Task: estimate the r2SCAN result for MnRh4Ge2 (R-3m).
Answer: unit cell volume (hexagonal axes) 304.7 Å³ and number of formula units Z 3

Task: estimate the PET-OMat-S (machine-learned potential) result for Ti2GaSn (I-4m2).
Answer: unit cell volume (Z = 2) 142.8 Å³ and volume per atom 17.85 Å³

Q: What does r2SCAN give for LiLaSiS4 (I-4)?
A: The unit cell volume (Z = 2) is 307.4 Å³.

Task: estimate the r2SCAN+rVV10 result for Na2Si2Se5 (Cmcm).
Answer: volume of the conventional unit cell (Z = 8) 1894 Å³

Q: What does LDA give for Sn2Ge2Se2STe (Pm)?
A: The unit cell volume is 191.0 Å³, the number of formula units Z is 1 and the volume per atom is 23.88 Å³.

Q: What does SevenNet-l3i5 (machine-learned potential) give for Ba2SnPbO6 (I4/m)?
A: The unit cell volume is 312.2 Å³ and the number of atoms in the cell is 20.

Q: What does SevenNet-0 (machine-learned potential) give for Al2SnTe (I-42d)?
A: The unit cell volume (16 atoms) is 499.5 Å³.

Q: What does SevenNet-l3i5 (machine-learned potential) give for ZnSiN2 (R-3m)?
A: The volume of the conventional unit cell (hexagonal axes) is 106.5 Å³ and the number of atoms in the cell is 12.

Task: estimate the PBE+D3(BJ) result for In4S3Te3 (R3m).
Answer: cell volume (hexagonal axes) 778.4 Å³, number of formula units Z 3 and volume per atom 25.95 Å³

Q: What does rev-vdW-DF2 give for Eu2ZnGe2OS6 (P-421m)?
A: The unit-cell volume (Z = 2) is 533.0 Å³ and the volume per atom is 22.21 Å³.

Q: What does optB88-vdW give for Ca2ZnN2 (I4/mmm)?
A: The unit cell volume is 162.1 Å³ and the number of atoms in the cell is 10.

Q: What does LDA give for InGaTlSb3 (Cc)?
A: The volume of the conventional unit cell is 774.5 Å³ and the number of atoms in the cell is 24.

Q: What does r2SCAN give for TiMnPtAl (F-43m)?
A: The unit-cell volume is 217.6 Å³ and the number of formula units Z is 4.

Q: What does r2SCAN give for Na3In3HfS8 (R-3m)?
A: The unit cell volume (hexagonal axes, Z = 3) is 1000 Å³ and the volume per atom is 22.23 Å³.

Task: estimate the PBEsol result for RbKIn2PbSn (Imm2).
Answer: unit cell volume (24 atoms) 827.5 Å³

Q: What does LDA give for TaTiW5Mo (R3m)?
A: The volume of the conventional unit cell (hexagonal axes) is 371.5 Å³ and the number of formula units Z is 3.